Simulation summary

Formula	Symmetry	Theory	Remark	Result
Ga(SO4)F	P1	r2SCAN+rVV10	-	volume of the conventional unit cell (14 atoms) 169.4 Å³
LiI	Fm-3m	GGA-PBE	-	volume of the conventional unit cell 218.3 Å³; number of atoms in the cell 8
AlN4Sc3	P2_1/m, no. 11	GGA-PBE	-	volume of the conventional unit cell 172.8 Å³; number of formula units Z 2
AgIn	R-3m, no. 166	GGA-PBEsol	-	volume of the conventional unit cell (hexagonal axes) 119.1 Å³; number of atoms in the cell 6; volume per atom 19.84 Å³
MoB2S4	P63/mmc	r2SCAN+rVV10	-	volume of the conventional unit cell (Z = 2) 217.6 Å³
CNNbV	P3m1, no. 156	SevenNet-0 (machine-learned potential)	-	volume of the conventional unit cell 41.70 Å³; number of atoms in the cell 4
MgO6Sc2Si	R3, no. 146	r²SCAN	-	volume of the conventional unit cell (hexagonal axes) 298.8 Å³; number of atoms in the cell 30
C32H30Cl2N6Pd	C2	r2SCAN+rVV10	-	volume of the conventional unit cell 1437 Å³; number of atoms in the cell 142; volume per atom 10.12 Å³
CaBiTaO5	Pbca	r²SCAN	-	volume of the conventional unit cell (Z = 8) 917.8 Å³
Al2NiS4	C2/m, no. 12	AM05	-	volume of the conventional unit cell 223.0 Å³; number of formula units Z 2; volume per atom 15.93 Å³
AsInLi	P-3m1, no. 164	SCAN+rVV10	doubtful: the cell isn't fully relaxed	volume of the conventional unit cell 134.5 Å³; number of atoms in the cell 6
N5Sc4Zr	P6_3/mmc, no. 194	r²SCAN	-	volume of the conventional unit cell (20 atoms) 230.0 Å³